{"compound": "cubic In3GaN4", "space_group": "P-43m, cubic", "method": "GFN1-xTB (tight binding)", "unit cell volume [Å³]": 128.5, "number of formula units Z": 1}
{"compound": "tetragonal LaAl4", "space_group": "I4/mmm, tetragonal", "method": "PET-OMat-S (machine-learned potential)", "volume of the unit cell [Å³]": 213.0, "number of formula units Z": 2}
{"compound": "AgCu2SbTe4", "space_group": "I-42m", "method": "r2SCAN meta-GGA", "volume of the unit cell [Å³]": 472.8, "number of atoms in the cell": 16}
{"compound": "cubic K2RhGaH6", "space_group": "Fm-3m, cubic", "method": "HSE06 hybrid DFT", "unit cell volume [Å³]": 511.2, "number of atoms in the cell": 40}
{"compound": "orthorhombic CsSrInTe3", "space_group": "Cmcm, orthorhombic", "method": "DFT (PBE)", "conventional cell volume [Å³]": 1066, "number of formula units Z": 4}
{"compound": "cubic Ta2NbRu", "space_group": "Fm-3m, cubic", "method": "DFT (PBEsol)", "unit-cell volume [Å³]": 260.1, "number of formula units Z": 4}
{"compound": "HfZr3C2", "space_group": "P-3m1", "method": "r2SCAN meta-GGA", "conventional cell volume [Å³]": 205.8, "number of atoms in the cell": 12}
{"compound": "hexagonal GdCo4B", "space_group": "P6/mmm, hexagonal", "method": "r2SCAN meta-GGA", "conventional cell volume [Å³]": 149.3, "number of formula units Z": 2}
{"compound": "cubic Zr3TiO8", "space_group": "P-43m, cubic", "method": "AM05", "unit cell volume [Å³]": 129.5, "number of formula units Z": 1}
{"compound": "hexagonal Ba3As2P", "space_group": "P-62m, hexagonal", "method": "vdW-DF3-opt1", "cell volume [Å³]": 406.2, "number of atoms in the cell": 12}
{"compound": "cubic Tb32GaPo31", "space_group": "Pm-3m, cubic", "method": "r2SCAN+rVV10", "unit cell volume (64 atoms) [Å³]": 2001}
{"compound": "tetragonal ScIrSi3", "space_group": "I4mm, tetragonal", "method": "r2SCAN meta-GGA", "unit-cell volume [Å³]": 162.3, "number of atoms in the cell": 10}
{"compound": "alpha-cristobalite SiO2", "space_group": "P41212", "method": "DFT-LDA", "volume of the unit cell (12 atoms) [Å³]": 151.7, "volume per atom [Å³]": 12.64}
{"compound": "tetragonal NaSrNi2N2", "space_group": "P4/mmm, tetragonal", "method": "r2SCAN meta-GGA", "cell volume V [Å³]": 97.26, "number of formula units Z": 1, "volume per atom [Å³]": 16.21}
{"compound": "monoclinic In2PAs", "space_group": "Cm, monoclinic", "method": "PET-OMat-S (machine-learned potential)", "volume of the unit cell [Å³]": 672.6, "number of atoms in the cell": 24}
{"compound": "CrMnGaC", "space_group": "P63mc", "method": "r2SCAN meta-GGA", "cell volume V (8 atoms) [Å³]": 92.40}